Simulation summary

r2SCAN predicts that Y-vacancy-assisted migration of Y-site B in rhombohedral yttrium oxyfluoride (space group R-3m, No. 166) (3- charge state) (remark: The lowest form's or the saddle's largest moves, in the smaller cell and then in HSE06, add up to over 0.8 Å, so HSE06's value is less sure) has a (0 0 1) in-plane migration barrier of 2.90 eV and an upper-bound migration barrier for 3D percolation of 3.89 eV.
r2SCAN+rVV10 with HSE06 band edges gives Si at the P position (Si(P)) in monoclinic Ba3Sn2P4 (space group P2_1/c, No. 14) (4e site (0.47, 0.07, 0.28)) (remark: further charges may be stable) a PL FWHM (300 K, electron capture, initial charge 0) of 0.22 eV.
r2SCAN+rVV10 gives rhombohedral Zr3ON (space group R-3, No. 148) a net magnetic moment μ of 0.00 Bohr magnetons per atom.
r2SCAN+rVV10 predicts that melt-quenched amorphous 70SiO2-20GeO2-10SrO (mol%) (remark: a learned potential made the glass; this method failed its lab check; its conductivities tend to be low) has an Allen–Feldman thermal conductivity κAF at 300 K of 0.743 W/mK and a thermal diffusivity a (T = 300 K) of 0.419 mm²/s.
r2SCAN+U predicts that hexagonal BaLaF5 (space group P6_3/mmc, No. 194) has a mass per unit volume of 5.46 g cm⁻³ and an E_hull (compound itself excluded from the hull) of 77 meV atom⁻¹.
r2SCAN predicts that orthorhombic Sc3Zr4Al (space group Immm, No. 71) has a dNN(Zr–Al) of 2.85 angstrom, a dNN(Sc–Al) of 3.02 angstrom, a dNN(Sc–Zr) of 3.10 angstrom and a shortest Zr–Zr bond length of 3.11 angstrom.
r2SCAN gives monoclinic Y6CS5 (space group C2/m, No. 12) a volume-normalised absorption cross-section of a small spherical particle in water over 400–700 nm of 35 μm²/μm³ and a volume-normalised absorption cross-section of a small spherical particle in water over 700–1350 nm of 12 μm²/μm³.
r2SCAN predicts that orthorhombic YMgZn3 (space group Cmcm, No. 63) has a volume-normalised absorption cross-section of a small spherical particle in water over 400–700 nm of 19 μm²/μm³ and a volume-normalised absorption cross-section of a small spherical particle in water over 700–1350 nm of 4.1 μm²/μm³.
r2SCAN gives Ta6Mo5Sb (space group Immm) an absorptive part of the interband relative permittivity at 3 eV of 23 and an absorptive part of the interband relative permittivity at 5 eV of 18.
r2SCAN predicts that trigonal Pu2H2TeSe (space group P-3m1, No. 164) has an electric field gradient Vzz at H of -0.42 ×10²¹ V/m², an EFG asymmetry (H) of 0.11, a H NQCC (absolute value) of 0.029 MHz, a highest ν_NQR(H) of 0.023 MHz, an electric field gradient Vzz at Te of 8.94 ×10²¹ V/m² and an EFG asymmetry (Te) of 0.02.
r2SCAN predicts that monoclinic CaMgAu4 (space group C2/m, No. 12) has an intraband plasma frequency of 5.77 eV, a r.m.s. Fermi speed of 8.83 ×10⁵ m/s, a ρ·λ of 14.0 ×10⁻¹⁶ Ω m², a lowest plasma frequency ωp of 4.95 eV, a maximum plasma energy ħω_p of 6.66 eV and a ρ0λ along the best axis of 10.9 ×10⁻¹⁶ Ω m².
r2SCAN predicts that tetragonal Ba2Sr (space group I4/mmm, No. 139) has an intraband plasma frequency of 1.91 eV, a r.m.s. Fermi speed of 3.47 ×10⁵ m/s, a ρ·λ of 50.4 ×10⁻¹⁶ Ω m², a lowest plasma frequency ωp of 1.69 eV, a maximum plasma energy ħω_p of 2.28 eV and a ρ0λ along the best axis of 36.6 ×10⁻¹⁶ Ω m².
HSE06 predicts that monoclinic CdPb3SSeTe2 (space group Cm, No. 8) has a volume per atom of 31.9 Å3/atom.
r2SCAN+rVV10 gives a trigonal Nd2O2S(01-11)/cubic Ge(100) stack, lattice match 2 a work of separation W_sep of 0.882 J m-2, a d_min (film–substrate) of 2.07 angstrom and an interfacial dipole of -1.91 eV.
r2SCAN+U predicts that GaV2O5 (space group C2/c) has a mh* along b of 1.7 m₀, a m* of holes at 4° from the a-axis of 2.8 m₀ and an effective hole mass along a direction tilted 4° from the normal to the a–b plane of 14 m₀.
r2SCAN + spin-orbit coupling predicts that BaB4O7 (space group Pnma) has a hole-band spin splitting of 0.00 meV, a spin-splitting coefficient αVB of 0.00 eV Å, a spin splitting ΔCB of 0.00 meV and a SOC-induced spin-splitting parameter α (conduction band) of 0.00 eV Å.
r2SCAN+rVV10 shifted to the HSE06 gap predicts that Cd3In2S6 (space group R3) has a theoretical absorption onset relative to the band gap of 0.06 eV, an absorption threshold for vertical transitions at α = 10 μm⁻¹ of 3.80 eV, an absorption coefficient at 589 nm from direct transitions of 0.00 per μm and a photovoltaic efficiency limit of a 0.5 μm film from direct optical transitions of 15.3 %.
r2SCAN+rVV10 predicts that rock salt lithium chloride (space group Fm-3m, No. 225) has a theoretical electronic band gap of 7.34 eV. As measured, LiCl (Fm-3m) has a band gap of 9.4 eV (NaCl structure).
r2SCAN+U gives tetragonal Sr4Fe3MoO12 (space group P4/mmm, No. 123) a mass per unit volume of 5.55 g cm⁻³.
PBEsol predicts that tetragonal Sc3NiAu2 (space group P4/mmm, No. 123) has a volume per atom of 17.7 Å3/atom.
r2SCAN predicts that orthorhombic Y2Rh7P4 (space group Pmn2_1, No. 31) has a dNN(Rh–P) of 2.22 angstrom and a dNN(Y–P) of 2.91 angstrom.
r2SCAN+U gives orthorhombic Cd2PuO5 (space group Cmcm, No. 63) a volume per atom of 15.8 Å3/atom.
r2SCAN+U predicts that triclinic Tl2SrPu3O12 (space group P-1, No. 2) has a volume per atom of 16.8 Å3/atom.
r2SCAN predicts that orthorhombic Sc5Sb2 (space group Cmcm, No. 63) has a net μ_spin (SOC) of 0.36 μB per formula unit.